{"compound": "HgSnSe2", "space_group": "P4/mmm, No. 123", "method": "SevenNet-l3i5 (machine-learned potential)", "unit cell volume (Z = 1) [Å³]": 104.5}